[r2SCAN] bismuth scandium oxide (BiScO3) (R3c, No. 161): isochoric heat capacity (50 K) = 20.5 J/(mol K), isochoric heat capacity (100 K) = 46.0 J/(mol K), isochoric heat capacity (200 K) = 84.0 J/(mol K), isochoric heat capacity (298 K) = 102.0 J/(mol K), isochoric heat capacity (600 K) = 118.0 J/(mol K), isochoric heat capacity (1000 K) = 122.0 J/(mol K)
[PBEsol+DMFT] TiAgZn2 (Fm-3m, No. 225), in the ZrAgZn2 lattice: electronic heat capacity coefficient γ = 9.952 mJ/(mol K²)
[PBEsol+DMFT] V8Pt (I4/mmm, No. 139): electronic heat capacity coefficient γ = 27.360 mJ/(mol K²)
[r2SCAN] Sr2Zn6Si3 (P-62m, No. 189): energy above hull = 18 meV/atom, cohesive energy = 2.73 eV/atom, states at Fermi level = 0.19 per eV per atom, unenhanced Sommerfeld coefficient = 5.0 mJ/(mol K²), density = 5.13 g/cm³
[PBEsol+DMFT] TiTaFeNi (F-43m, No. 216): electronic heat capacity coefficient γ = 14.316 mJ/(mol K²)
[r²SCAN, harmonic] TlAlAs2 (I-42d, No. 122): ratio of the lowest phonon gap's upper edge to its lower (1 if there is no gap) by r2SCAN = 1.49, zero-point energy by r2SCAN = 32.8 meV per atom, vibrational entropy at 298 K by r2SCAN = 143.6 J/(mol K)
[r2SCAN] Na2Cu2Se3 (C2/m, No. 12): energy above hull = 21 meV/atom, cohesive energy = 3.17 eV/atom, states at Fermi level = 0.53 per eV per atom, unenhanced Sommerfeld coefficient = 8.82 mJ/(mol K²), density = 4.72 g/cm³
[r²SCAN+rVV10] NaSn2Cl5 (Pnnm): vibrational entropy (50 K) = 55.2 J/(mol K), vibrational entropy (100 K) = 136.0 J/(mol K), vibrational entropy (200 K) = 252.0 J/(mol K), vibrational entropy (298 K) = 327.2 J/(mol K), vibrational entropy (600 K) = 463.2 J/(mol K), vibrational entropy (1000 K) = 564.8 J/(mol K)
[r2SCAN] CaLa2MgCo (P4/mmm): energy above hull = 78 meV/atom, cohesive energy = 3.28 eV/atom, states at Fermi level = 0.81 per eV per atom, unenhanced Sommerfeld coefficient = 9.55 mJ/(mol K²), density = 4.25 g/cm³
[r2SCAN] BaPt2Ge2 (I4/mmm, No. 139): energy above hull = 81 meV/atom, cohesive energy = 5.00 eV/atom, states at Fermi level = 0.44 per eV per atom, unenhanced Sommerfeld coefficient = 5.15 mJ/(mol K²), density = 10.38 g/cm³, formation energy with spin-orbit coupling = -0.746 eV/atom
[r2SCAN] Sc3Zn2Al (P4/mmm): energy above hull = 0.0 meV/atom, cohesive energy = 3.54 eV/atom, states at Fermi level = 0.72 per eV per atom, unenhanced Sommerfeld coefficient = 10.14 mJ/(mol K²), density = 4.32 g/cm³
[r2SCAN] η-Hf3N2 (R-3m, No. 166): energy above hull = 0.0 meV/atom, cohesive energy = 7.34 eV/atom, states at Fermi level = 0.25 per eV per atom, unenhanced Sommerfeld coefficient = 2.95 mJ/(mol K²), density = 13.5 g/cm³, formation energy with spin-orbit coupling = -1.608 eV/atom
[r2SCAN] Sc2FeRhGa4 (Amm2, No. 38): energy above hull = 93 meV/atom, cohesive energy = 4.29 eV/atom, states at Fermi level = 0.40 per eV per atom, unenhanced Sommerfeld coefficient = 7.60 mJ/(mol K²), density = 6.72 g/cm³
[r2SCAN] TaCoRhPd (Pmmm, No. 47): energy above hull = 50 meV/atom, cohesive energy = 5.92 eV/atom, states at Fermi level = 0.36 per eV per atom, unenhanced Sommerfeld coefficient = 3.36 mJ/(mol K²), density = 13.31 g/cm³, formation energy with spin-orbit coupling = -0.367 eV/atom
[PBEsol+DMFT] Sr2RuPt3Si4 (P-4m2, No. 115): electronic heat capacity coefficient γ = 11.32 mJ/(mol K²)
[r2SCAN] C40 moly disilicide (MoSi2): vibrational entropy (50 K) = 1.2 J/(mol K), vibrational entropy (100 K) = 9.6 J/(mol K), vibrational entropy (200 K) = 36.0 J/(mol K), vibrational entropy (298 K) = 59.1 J/(mol K), vibrational entropy (600 K) = 106.8 J/(mol K), vibrational entropy (1000 K) = 144.0 J/(mol K); vs expt.: MoSi2 (I4/mmm): standard entropy = 65.1 J/(mol K) (298 K)